When the Sr-Pd-Zn-Sn compound Sr2Pd4Zn3Sn (P-4m2, No. 115) is calculated with DFT-r2SCAN, the unscreened plasma energy of free electrons is 4.59 eV, the least unscreened plasma energy over polarisations is 3.64 eV, the lowest plasmon is 10.79 eV, the plasmonic quality −ε1/ε2 at 633 nm is 0.84, the sunlight absorbed by an opaque piece is 31 % and the daylight through a 10 nm film is 37 %. We ran DFT-r2SCAN on the Sc-Ag-Ga compound Sc2AgGa9 (P4/mmm, No. 123) and found that its unscreened plasma energy of free electrons is 5.62 eV, its least unscreened plasma energy over polarisations is 5.06 eV, its lowest plasmon is 14.27 eV, its plasmonic quality −ε1/ε2 at 633 nm is 0.71, its sunlight absorbed by an opaque piece is 25 % and its daylight through a 10 nm film is 11 %. When the Y-Mg-In compound Y4Mg3In (R-3m, No. 166) is calculated with DFT-r2SCAN, the unscreened plasma energy of free electrons is 2.83 eV, the lowest plasmon is 11.84 eV, the sunlight absorbed by an opaque piece is 46 %, the daylight through a 10 nm film is 25 %, the width of hyperbolic range is 0.00 eV and the mean interband ε2 from 800 to 2500 nm is 22. When hafnium niobium nickel silicide (HfNbNi2Si4) (P4mm, No. 99) is calculated with DFT-r2SCAN, the unscreened plasma energy of free electrons is 2.75 eV, the least unscreened plasma energy over polarisations is 2.29 eV, the lowest plasmon is 19.27 eV, the sunlight absorbed by an opaque piece is 45 %, the daylight through a 10 nm film is 21 % and the width of hyperbolic range is 0.00 eV. When erbium manganese germanide (ErMnGe) (Pnma, No. 62) is calculated with DFT-r2SCAN, the unscreened plasma energy of free electrons is 1.96 eV, the least unscreened plasma energy over polarisations is 1.83 eV, the lowest plasmon is 15.76 eV, the sunlight absorbed by an opaque piece is 51 %, the daylight through a 10 nm film is 29 % and the width of hyperbolic range is 0.00 eV. When barium germanide (Ba2Ge3) (Cmcm, No. 63) is calculated with DFT-r2SCAN, the unscreened plasma energy of free electrons is 3.16 eV, the least unscreened plasma energy over polarisations is 1.23 eV, the lowest plasmon is 11.20 eV, the sunlight absorbed by an opaque piece is 53 %, the daylight through a 10 nm film is 38 % and the width of hyperbolic range is 0.27 eV. When the Ba-Mg-Ag compound BaMgAg2 (Pmmn, No. 59) is calculated with DFT-r2SCAN, the unscreened plasma energy of free electrons is 4.22 eV, the least unscreened plasma energy over polarisations is 2.20 eV, the lowest plasmon is 7.78 eV, the plasmonic quality −ε1/ε2 at 633 nm is 1.0, the sunlight absorbed by an opaque piece is 31 % and the daylight through a 10 nm film is 44 %. We ran DFT-r2SCAN on BaPd2SbP (I4/mmm, No. 139) and found that its unscreened plasma energy of free electrons is 3.98 eV, its least unscreened plasma energy over polarisations is 1.60 eV, its lowest plasmon is 12.53 eV, its sunlight absorbed by an opaque piece is 49 %, its daylight through a 10 nm film is 43 % and its width of hyperbolic range is 0.00 eV. When Ni2FeAl (I4/mmm) is calculated with DFT-r2SCAN, the unscreened plasma energy of free electrons is 6.46 eV, the least unscreened plasma energy over polarisations is 6.38 eV, the lowest plasmon is 16.91 eV, the sunlight absorbed by an opaque piece is 38 %, the daylight through a 10 nm film is 21 % and the width of hyperbolic range is 0.00 eV. We ran DFT-r2SCAN on the Zr-Ni-Al compound ZrNiAl2 (Pnma, No. 62) and found that its unscreened plasma energy of free electrons is 2.52 eV, its least unscreened plasma energy over polarisations is 2.09 eV, its lowest plasmon is 16.67 eV, its plasmonic quality −ε1/ε2 at 633 nm is 0.10, its sunlight absorbed by an opaque piece is 44 % and its daylight through a 10 nm film is 27 %. We ran DFT-r2SCAN on the Ti-Fe-Co compound Ti2FeCo (P4/mmm, No. 123) and found that its unscreened plasma energy of free electrons is 4.84 eV, its least unscreened plasma energy over polarisations is 4.76 eV, its lowest plasmon is 15.79 eV, its sunlight absorbed by an opaque piece is 46 %, its daylight through a 10 nm film is 19 % and its width of hyperbolic range is 0.00 eV. When the Nb-Mo compound Nb3Mo5 (Im-3m, No. 229) is calculated with DFT-r2SCAN, the unscreened plasma energy of free electrons is 7.74 eV, the lowest plasmon is 11.15 eV, the plasmonic quality −ε1/ε2 at 633 nm is 0.09, the sunlight absorbed by an opaque piece is 32 %, the daylight through a 10 nm film is 16 % and the mean interband ε2 from 800 to 2500 nm is 32.